DFT results

Th2N2Te (I4/mmm) by derived from a search for surface states (r2SCAN) → bulk bandgap retention at the surface with a semilocal functional 85 %